Calculated properties

MgGaAlTe3Se in P1, electrons; HSE06+SOC; Seebeck coefficient at 900 K (doping 1e+18 per cm³) -581 μV/K; Seebeck coefficient at 900 K (doping 1e+19 per cm³) -386 μV/K; Seebeck coefficient at 900 K (doping 1e+20 per cm³) -208 μV/K; Seebeck coefficient at 900 K (doping 1e+21 per cm³) -87 μV/K
Cu2CdSiSe2S2 in Fmm2, mobile electrons; r2SCAN+SOC; Seebeck coefficient at 900 K (doping 1e+18 per cm³) -427 μV/K; Seebeck coefficient at 900 K (doping 1e+19 per cm³) -240 μV/K; Seebeck coefficient at 900 K (doping 1e+20 per cm³) -105 μV/K
chromyl fluoride (CrO2F2) in P2_1/c, mobile electrons; HSE06+SOC (remark: The electrons are so heavy that they may hop rather than move in bands, which the calculation assumes); Seebeck coefficient at 900 K (doping 1e+18 per cm³) -872 μV/K; Seebeck coefficient at 900 K (doping 1e+19 per cm³) -674 μV/K; Seebeck coefficient at 900 K (doping 1e+20 per cm³) -475 μV/K; Seebeck coefficient at 900 K (doping 1e+21 per cm³) -277 μV/K
Sr2Sb2O2Se3 in C2/m, free holes; HSE06+SOC; Seebeck coefficient at 900 K (doping 1e+18 per cm³) 585 μV/K; Seebeck coefficient at 900 K (doping 1e+19 per cm³) 396 μV/K; Seebeck coefficient at 900 K (doping 1e+20 per cm³) 216 μV/K; Seebeck coefficient at 900 K (doping 1e+21 per cm³) 81 μV/K
Ba2Mg3F10 in C2/m, electrons; r2SCAN+SOC; Seebeck coefficient at 900 K (doping 1e+18 per cm³) -552 μV/K; Seebeck coefficient at 900 K (doping 1e+19 per cm³) -355 μV/K; Seebeck coefficient at 900 K (doping 1e+20 per cm³) -170 μV/K
MgBeSi2P4 in I-4, mobile electrons; HSE06+SOC; Seebeck coefficient at 900 K (doping 1e+18 per cm³) -575 μV/K; Seebeck coefficient at 900 K (doping 1e+19 per cm³) -381 μV/K; Seebeck coefficient at 900 K (doping 1e+20 per cm³) -213 μV/K; Seebeck coefficient at 900 K (doping 1e+21 per cm³) -95 μV/K
AgSnAsTe3 in P2_1/m, free holes; r2SCAN+SOC (remark: The undoped crystal's own electrons and holes change the coefficient by 10 μV/K or more up to 10¹⁹ per cm³ at 600 K and up to 10²⁰ at 900 K, and the second set's often at heavier doping and lower temperature too. Those values, of which some even have their sign reversed, hang on the gap, and on giving electrons and holes the same relaxation time. r2SCAN usually makes a gap too narrow. HSE06 gives these bands a gap of 0.54 eV); Seebeck coefficient at 900 K (doping 1e+18 per cm³) -101 μV/K; Seebeck coefficient at 900 K (doping 1e+19 per cm³) -54 μV/K; Seebeck coefficient at 900 K (doping 1e+20 per cm³) 202 μV/K; Seebeck coefficient at 900 K (doping 1e+21 per cm³) 115 μV/K
InSe in I4/mmm, holes; r2SCAN+SOC (remark: The undoped crystal's own electrons and holes change the coefficient by 10 μV/K or more up to 10²⁰ per cm³ at 300 K, up to 10²⁰ at 600 K and up to 10²⁰ at 900 K, and the second set's often at heavier doping and lower temperature too. Those values, of which some even have their sign reversed, hang on the overlap, and on giving electrons and holes the same relaxation time. r2SCAN can close a real gap. HSE06 gives these bands a gap of 0.13 eV); Seebeck coefficient at 900 K (doping 1e+18 per cm³) -26 μV/K; Seebeck coefficient at 900 K (doping 1e+19 per cm³) -22 μV/K; Seebeck coefficient at 900 K (doping 1e+20 per cm³) 26 μV/K; Seebeck coefficient at 900 K (doping 1e+21 per cm³) 102 μV/K